* WF5 [C2/c]: r²SCAN+U+rVV10 and HSE06 ωLO,max 752 cm^-1
* C6H4Cl2N2NiO [P2/c]: r²SCAN+rVV10 and HSE06 ωLO,max 3227 cm^-1
* C2Ca11N10 [P42/mnm, No. 136]: DFT (r2SCAN) ωLO,max 2085 cm^-1
* CuNiO2 [C2/m, No. 12]: r²SCAN+U and HSE06 ωLO,max 624 cm^-1
* AsFSrZn [P4/nmm, No. 129]: DFT (r2SCAN) ωLO,max 373 cm^-1
* AlGaSe6Zn3 [R3, No. 146]: DFT (r2SCAN) ωLO,max 363 cm^-1
* O6TaTiY [P21/c, No. 14]: DFT (r2SCAN) ωLO,max 860 cm^-1
* O13S4Sr [C2/c, No. 15]: DFT (r2SCAN) ωLO,max 1449 cm^-1
* β-AlNaO2: DFT (r2SCAN) ωLO,max 922 cm^-1
* CaHPO4 [P1]: DFT (r2SCAN) ωLO,max 2930 cm^-1
* KAl2(PO4)2(OH)·4H2O [Pba2, No. 32]: r²SCAN and r²SCAN+rVV10 ωLO,max 3802 cm^-1
* C2La2N4O [C2/c, No. 15]: DFT (r2SCAN) ωLO,max 2120 cm^-1
* NbO4Sc [C2/m, No. 12]: DFT (r2SCAN) ωLO,max 997 cm^-1
* KGdMo2O8 [P-1]: r²SCAN and HSE06 ωLO,max 980 cm^-1
* F3O4PSn3 [R3, No. 146]: DFT (r2SCAN) ωLO,max 1086 cm^-1
* F6Na3V [P21/c, No. 14]: r²SCAN+U and HSE06 ωLO,max 611 cm^-1
* BaSr3F8 [Pm-3m]: DFT (r2SCAN) ωLO,max 375 cm^-1
* X1-La2O5Si: DFT (r2SCAN) ωLO,max 987 cm^-1
* LaO4Ta [P2/c, No. 13]: DFT (r2SCAN) ωLO,max 817 cm^-1
* GeK3Se3 [C2/m, No. 12]: r²SCAN and r²SCAN+rVV10 ωLO,max 298 cm^-1
* Hg6Si2O7 [C2/m]: DFT (r2SCAN) ωLO,max 1142 cm^-1
* ZnBeTe2 [Cm]: r²SCAN and r²SCAN+rVV10 ωLO,max 482 cm^-1
* AgNaO [I4/mmm, No. 139]: DFT (r2SCAN) ωLO,max 551 cm^-1
* BaSr4Te5 [I4/mmm]: r²SCAN and r²SCAN+rVV10 ωLO,max 166 cm^-1
* Ba2IrO5 [Pnma, No. 62]: r²SCAN and HSE06 ωLO,max 742 cm^-1
* CrMg2N4Zn [I-42m, No. 121]: DFT (r2SCAN) ωLO,max 864 cm^-1
* In2Se5Sn [P1, No. 1]: r²SCAN and r²SCAN+rVV10 ωLO,max 266 cm^-1
* FeMoO8Sr4 [C2/m, No. 12]: r²SCAN+U and HSE06 ωLO,max 795 cm^-1
* Bi2BrGdO4 [P4/mmm, No. 123]: r²SCAN and HSE06 ωLO,max 532 cm^-1
* CaLu2O4 [Fd-3m, No. 227]: DFT (r2SCAN) ωLO,max 578 cm^-1
* NSbSr4Te [Cmcm, No. 63]: r²SCAN and r²SCAN+rVV10 ωLO,max 387 cm^-1
* double perovskite IrLiO6Sm2: r²SCAN and HSE06 ωLO,max 711 cm^-1